Task: estimate the PBEsol+SOC result for TiIrPtZn [I-4m2].
Answer: a-axis resistivity at 300 K 32 uOhm cm and ρ (I ∥ c) at 300 K 4.3 uOhm cm